DFT results

At the rSCAN level, trigonal AgNiIn2 intermetallic [P3m1] shows a volume of the conventional unit cell (Z = 1) of 76.46 Å³.
At the DFT (PBEsol) level, tetragonal calcium tantalum germanide (CaTaGe) [P4/nmm] shows a unit cell volume of 128.3 Å³, a number of formula units Z of 2 and a volume per atom of 21.39 Å³.
According to MS0, rhombohedral BSiAsN4 [R3] has a unit cell volume (hexagonal axes, Z = 3) of 271.9 Å³ and a volume per atom of 12.95 Å³.
At the vdW-DF-cx level, Rb2ScSbTe4 [P2/m] shows a unit cell volume of 283.4 Å³ and a number of formula units Z of 1.
At the r2SCAN meta-GGA level, monoclinic lithium nickel oxide (Li4Ni5O10) [C2/m] shows a cell volume of 332.1 Å³ and a number of formula units Z of 2.
According to HSE06 hybrid DFT, cubic AgGeSb [P213] (remark: doubtful: this method may have relaxed the cell to another structure than the given one) has a unit cell volume (Z = 4) of 282.9 Å³.
At the r2SCAN meta-GGA level, monoclinic niobium molybdenum nitride (NbMo6N4) [C2/m] shows a unit cell volume (22 atoms) of 258.9 Å³.
According to r2SCAN meta-GGA, hexagonal cesium calcium yttrium iodide (Cs2CaYI6) [P-6m2] has a cell volume V of 916.2 Å³ and a number of atoms in the cell of 20.
At the HSE06 hybrid DFT level, ZrIrNi [P21/m] shows a unit-cell volume (Z = 2) of 94.42 Å³.
At the r²SCAN+rVV10 level, rhombohedral sodium thallium calcium iodide (Na3Tl3CaI8) [R-3m] shows a volume of the conventional unit cell (hexagonal axes) of 1764 Å³, a number of atoms in the cell of 45 and a volume per atom of 39.20 Å³.
At the r2SCAN meta-GGA level, LaPt2GaAl [P4/nmm] shows a unit cell volume of 194.6 Å³, a number of formula units Z of 2 and a volume per atom of 19.46 Å³.
At the r²SCAN+rVV10 level, monoclinic silver zinc gallium telluride (AgZnGaTe3) [Cc] shows a volume of the unit cell of 708.0 Å³ and a number of atoms in the cell of 24.
According to PET-OMat-S (machine-learned potential), orthorhombic yttrium gallium aluminum nitride (YGaAl2N4) [Pmm2] has a cell volume of 100.6 Å³ and a number of formula units Z of 1.
According to PET-MAD-S 1.6 (machine-learned potential), monoclinic hafnium arsenide (Hf3As4) [C2/m] has a unit-cell volume (Z = 2) of 300.4 Å³.
According to CAM-B3LYP, rhombohedral ZnSiN2 [R3m] has a unit-cell volume (hexagonal axes, Z = 3) of 125.9 Å³.
At the DFT (PBEsol) level, monoclinic SnPb5SeS5 [Pm] shows a cell volume V of 309.8 Å³ and a number of atoms in the cell of 12.
At the DFT (PBEsol) level, tetragonal cadmium indium tin arsenide (CdIn2SnAs4) [I-42m] shows a conventional cell volume of 449.1 Å³ and a number of formula units Z of 2.
At the DFT (PBE) level, orthorhombic LaScO3 [Pnma] shows a volume of the conventional unit cell of 271.5 Å³ and a number of atoms in the cell of 20.
According to r2SCAN meta-GGA, In2AlP2Sb [I-4m2] has a unit cell volume of 318.2 Å³ and a number of atoms in the cell of 12.
According to DFT (PBE), Mo3WO12 [Im-3m] has a unit cell volume of 445.7 Å³ and a number of formula units Z of 2.
At the DFT (PBEsol) level, hexagonal cerium iridium arsenide (CeIrAs) [P63/mmc] shows a unit cell volume (6 atoms) of 118.4 Å³ and a volume per atom of 19.73 Å³.
According to DFT (PBEsol), orthorhombic Pt3Zn intermetallic [Fmmm] has a volume of the conventional unit cell of 234.2 Å³ and a number of atoms in the cell of 16.
According to DFT (PBEsol), tetragonal Ti2Ru2CoCuAl2 [I-4] has a unit cell volume of 421.5 Å³, a number of formula units Z of 4 and a volume per atom of 13.17 Å³.
According to r²SCAN+rVV10, triclinic K10Sn(PO4)4 [P1] has a conventional cell volume (31 atoms) of 514.3 Å³.